Calculated properties

Q: What does DFT-r2SCAN give for AuCo2Lu2YMg3 (space group Amm2) (on the lattice of Mg3YLu2Ir2Au)?
A: The D(E) averaged from about 0.2 eV below to about 0.2 eV above EF is 0.760 states/eV per atom.

Task: estimate the r2SCAN+SOC result for Au4Ge (space group I4/m).
Answer: D(E) averaged from about 0.2 eV below to about 0.2 eV above EF 0.312 states/eV per atom

Task: estimate the optPBE-vdW result for Ru3V (space group I4/mmm).
Answer: D(E) averaged from about 0.2 eV below to about 0.2 eV above EF 1.165 states/eV per atom and mean Fermi speed 4.090 10⁵ m/s

Q: What does TASK give for ZnSc3C (space group Pm-3m) (remark: doubtful: the average over energy may be far from the value at the Fermi level itself, and can even change the other way)?
A: The D(E) averaged from about 0.2 eV below to about 0.2 eV above EF is 1.018 states/eV per atom.

Task: estimate the LDA (VWN) result for TiCoCu (space group I4mm).
Answer: D(E) averaged from about 0.2 eV below to about 0.2 eV above EF 0.821 states/eV per atom, mean Fermi speed 2.033 10⁵ m/s and max. atomic spin moment ms 0.000 μB

Q: What does DFT-r2SCAN give for Ga2Mn2Y2B (space group C2/m) (+1% biaxial strain in the (100) plane, other dimensions held)?
A: The D(E) averaged from about 0.2 eV below to about 0.2 eV above EF is 0.599 states/eV per atom, the energy difference ΔE with respect to the unstrained lattice is 2.701 meV atom⁻¹ and the half-trace of the in-plane stress tensor (compression negative) is 2.490 GPa.

Q: What does DFT-PBEsol give for ordered Al0.5In0.5Sc (space group Cmcm) (remark: doubtful: this method may have relaxed the cell to another structure than the given one)?
A: The D(E) averaged from about 0.2 eV below to about 0.2 eV above EF is 0.528 states/eV per atom.

Q: What does LAK give for Ga2ZnLa (space group R-3m)?
A: The D(E) averaged from about 0.2 eV below to about 0.2 eV above EF is 0.323 states/eV per atom and the mean Fermi speed is 6.493 10⁵ m/s.

Q: What does vdW-DF-cx give for PtV5C2 (space group Immm)?
A: The D(E) averaged from about 0.2 eV below to about 0.2 eV above EF is 0.958 states/eV per atom.

Task: estimate the r2SCAN+rVV10 result for CuSc2O (space group R3m).
Answer: D(E) averaged from about 0.2 eV below to about 0.2 eV above EF 0.667 states/eV per atom and mean Fermi speed 2.354 10⁵ m/s

Task: estimate the DFT (LDA) result for the (0001) facet of Ni2IrSc4 (space group R-3m) (7.2 Å film).
Answer: D(E) averaged from about 0.2 eV below to about 0.2 eV above EF 0.663 states/eV per atom

Task: estimate the DFT-r2SCAN result for ordered BaAu3Si0.5Ge0.5 (space group P4mm) (at 4 GPa) (remark: doubtful: the k-mesh, or the interpolation on it, may be too coarse).
Answer: D(E) averaged from about 0.2 eV below to about 0.2 eV above EF 0.426 states/eV per atom

Q: What does DFT-HSE06 give for the (100) facet of GaCuPt2Sr (space group I-4m2) (8.3 Å film)?
A: The D(E) averaged from about 0.2 eV below to about 0.2 eV above EF is 0.352 states/eV per atom.

Task: estimate the DFT-PBEsol result for InZn2Sc3 (space group P4/mmm).
Answer: D(E) averaged from about 0.2 eV below to about 0.2 eV above EF 0.813 states/eV per atom, modulus of rigidity (Hill average) 44.51 GPa, E_VRH 112.8 GPa, elastic constant C11 114.1 GPa, elastic constant C12 59.32 GPa and elastic constant C13 68.51 GPa

Q: What does DFT-PBEsol give for HfPdNi2Si4 (space group Pm) (+2.4% uniaxial strain along [001], other dimensions held)?
A: The D(E) averaged from about 0.2 eV below to about 0.2 eV above EF is 0.456 states/eV per atom, the energy difference ΔE with respect to the unstrained lattice is 3.704 meV atom⁻¹ and the uniaxial tensile stress (negative in compression) is 3.630 GPa.

Q: What does DFT-PBEsol give for IrNi5 (space group Cmmm) (remark: doubtful)?
A: The D(E) averaged from about 0.2 eV below to about 0.2 eV above EF is 1.741 states/eV per atom and the spin polarisation of the electronic states near the Fermi level is -31.73 %.

Q: What does OFR2 give for PdLaSi (space group I4_1md) (+2.25% uniaxial strain along [110])?
A: The D(E) averaged from about 0.2 eV below to about 0.2 eV above EF is 0.623 states/eV per atom, the energy difference ΔE with respect to the unstrained lattice is 2.812 meV atom⁻¹ and the uniaxial tensile stress (negative in compression) is 1.903 GPa.

Q: What does DFT-PBEsol give for RbSbV2O6 (space group I-42m) (at 9 GPa)?
A: The D(E) averaged from about 0.2 eV below to about 0.2 eV above EF is 0.399 states/eV per atom, the spin polarisation of the electronic states near the Fermi level is -2.14 % and the max. atomic spin moment ms is 0.119 μB.

Q: What does DFT (LDA) give for GaCoMn2 (space group F-43m) (+1.2% biaxial strain in the (001) plane) (remark: doubtful)?
A: The D(E) averaged from about 0.2 eV below to about 0.2 eV above EF is 0.318 states/eV per atom, the mean Fermi speed is 1.713 10⁵ m/s, the spin polarisation of the electronic states near the Fermi level is 67.75 %, the max. atomic spin moment ms is 2.237 μB, the energy difference ΔE with respect to the unstrained lattice is 2.612 meV atom⁻¹ and the half-trace of the in-plane stress tensor (compression negative) is 3.281 GPa.

Task: estimate the rev-vdW-DF2 result for WPtS4 (space group R-3m).
Answer: D(E) averaged from about 0.2 eV below to about 0.2 eV above EF 0.218 states/eV per atom

Task: estimate the DFT-PBEsol result for CdSnPbTe3 (space group Imm2).
Answer: D(E) averaged from about 0.2 eV below to about 0.2 eV above EF 0.201 states/eV per atom

Q: What does MS-PBEl give for AlZn2Rh4Ti (space group P4/mmm)?
A: The D(E) averaged from about 0.2 eV below to about 0.2 eV above EF is 0.210 states/eV per atom.

Q: What does rev-vdW-DF2 give for C49 HfSi2?
A: The D(E) averaged from about 0.2 eV below to about 0.2 eV above EF is 0.258 states/eV per atom.

Q: What does vdW-DF-cx give for Al4CuCoTi2 (space group R-3m)?
A: The D(E) averaged from about 0.2 eV below to about 0.2 eV above EF is 0.857 states/eV per atom.

Q: What does v2-sregTM give for CuZn3S4 (space group P-43m) (+3% uniaxial strain along [111], other dimensions held)?
A: The D(E) averaged from about 0.2 eV below to about 0.2 eV above EF is 0.659 states/eV per atom.

Q: What does vdW-DF-cx give for HfWS3Se (space group P3m1)?
A: The D(E) averaged from about 0.2 eV below to about 0.2 eV above EF is 0.247 states/eV per atom.

Task: estimate the LAK result for MoHf2Cd (space group P4/mmm).
Answer: D(E) averaged from about 0.2 eV below to about 0.2 eV above EF 0.662 states/eV per atom and mean Fermi speed 3.751 10⁵ m/s

Q: What does OFR2 give for quaternary Heusler GaCoFeMn (space group F-43m) (+1.5% biaxial strain in the (001) plane) (remark: doubtful)?
A: The D(E) averaged from about 0.2 eV below to about 0.2 eV above EF is 0.646 states/eV per atom, the mean Fermi speed is 1.289 10⁵ m/s, the spin polarisation of the electronic states near the Fermi level is 85.63 % and the max. atomic spin moment ms is 2.832 μB.

Task: estimate the DFT (LDA) result for NiZnAl (space group P42/mmc) (on the lattice of NiZnGa).
Answer: D(E) averaged from about 0.2 eV below to about 0.2 eV above EF 0.359 states/eV per atom and max. atomic spin moment ms 0.000 μB

Q: What does BEEF-vdW give for Al2In3N2As3 (space group R3m)?
A: The D(E) averaged from about 0.2 eV below to about 0.2 eV above EF is 0.076 states/eV per atom.

Q: What does HSEsol give for Ti3Te (space group Pm-3n)?
A: The D(E) averaged from about 0.2 eV below to about 0.2 eV above EF is 1.032 states/eV per atom.

Task: estimate the DFT-PBEsol result for the (10-11) facet of W5Nb2 (space group R-3m) (7.6 Å film).
Answer: D(E) averaged from about 0.2 eV below to about 0.2 eV above EF 0.908 states/eV per atom